First-principles data

1. monoclinic As2TeSe2 (C2/m, monoclinic), Te antisite on the As site, 4i Wyckoff site with reduced coordinates (0.12, 0, 0.43): DD-RSH-CAM (remark: The perfect crystal gains by a distortion that a defect or a carrier set off in another calculation, so it is probably unstable at 0 K, and these numbers are for the undistorted form) (+1/-1) thermodynamic transition level below the conduction band edge 0.23 eV
2. rhombohedral BiSb3Se4Te2 (R3m, rhombohedral): HSE06 conduction-band effective mass 0.15 mₑ
3. HfTiF6 (R-3m): r2SCAN+U Hf-projected mean phonon frequency 169 cm⁻¹, Ti-projected mean phonon frequency 263 cm⁻¹, F-projected mean phonon frequency 272 cm⁻¹
4. tetragonal CrRh (P4/mmm, tetragonal), Rh-site Pd, 1-in-16 replacement: r2SCAN substitutional energy 0.49 eV
5. monoclinic Sr2Ir2Al (C2/c, monoclinic): r2SCAN calculated band gap with SOC 0.00 eV
6. zinc blende ZnS, (110) in-plane biaxial strain of +0.8%: Stillinger-Weber (force field) minimum optical phonon frequency ω_min at the Γ point (imaginary modes negative) 469.4 cm⁻¹
7. hexagonal LuTlSSe (P-6m2, hexagonal): SevenNet-l3i5 (machine-learned potential) C44 15.51 GPa, Poisson's ratio (Voigt–Reuss–Hill average) 0.300, polycrystalline P-wave velocity 3.033 km s⁻¹, vt (polycrystal) 1.622 km s⁻¹, Debye temperature ΘD from the average sound velocity 179.8 K
8. cubic Ca3LaAu4 (Im-3m, cubic), neutral Au monovacancy, 32-atom supercell: r2SCAN-L density of states N(E) averaged over approximately EF ± 0.4 eV 0.702 states/eV per atom
9. CaSc2O4 (Cmcm): r2SCAN Ca rms displacement from equilibrium along a, ⟨u_a²⟩^(1/2), at 298 K 0.066 Å, rms vibrational amplitude of Ca in the b direction at 298 K 0.074 Å, rms thermal displacement of Ca atoms parallel to c at 298 K 0.091 Å, Sc rms displacement from equilibrium along a, ⟨u_a²⟩^(1/2), at 298 K 0.064 Å, rms vibrational amplitude of Sc in the b direction at 298 K 0.062 Å, rms thermal displacement of Sc atoms parallel to c at 298 K 0.064 Å
10. rhombohedral Zr2Co3Ge (R-3m, rhombohedral): r2SCAN Fermi-level density of states 0.62 per eV per atom
11. chalcopyrite AgGaSe2 (I-42d): r2SCAN with spin–orbit coupling spin-orbit splitting energy Δ0 of the valence band 0.22 eV, hole-band spin splitting 27 meV, spin-splitting parameter α of the valence band 0.40 eV Å, conduction-band spin splitting Δc 0.00 meV, linear spin-splitting coefficient of the conduction band 0.09 eV Å
12. orthorhombic Au5Sn (Cmmm, orthorhombic): r2SCAN unscreened Drude plasma frequency ħω_p 6.97 eV, unscreened plasma energy (minimum over polarisation directions) 6.40 eV, quasi-static Q_LSPR (−ε1/ε2) at 633 nm 1.2, percentage of solar radiation absorbed by an opaque slab 24 %, VLT (10 nm film) 30 %, hyperbolic spectral bandwidth Δ(ħω) 0.00 eV
13. Han blue (BaCuSi4O10): r2SCAN energy above the ground-state hull 4 meV per atom, cohesive energy Ec 6.13 eV per atom, crystallographic density Dx 3.47 g/cm³; vs experiment: density = 3.52 g/cm³ (effenbergerite, X-ray density)
14. orthorhombic HfZrCo2Zn (Imm2, orthorhombic): HSE06 calculated energy band gap 0.00 eV
15. cubic LiScPdSn (F-43m, cubic): r2SCAN shear modulus G 55.6 GPa, E 141 GPa, Poisson's ratio 0.26, crystallographic density Dx 6.72 g/cm³, K 99.5 GPa, universal anisotropy factor AU 1.4
16. orthorhombic BaSnS3 (Pnma, orthorhombic): r2SCAN with spin–orbit coupling (remark: The undoped crystal's own electrons and holes change the coefficient by 10 μV/K or more up to 10¹⁸ per cm³ at 900 K, and the second set's often at heavier doping and lower temperature too. Those values hang on the gap, and on giving electrons and holes the same relaxation time. r2SCAN usually makes a gap too narrow) S (undoped, 600 K) -253 μV K⁻¹, S (undoped, 900 K) -189 μV K⁻¹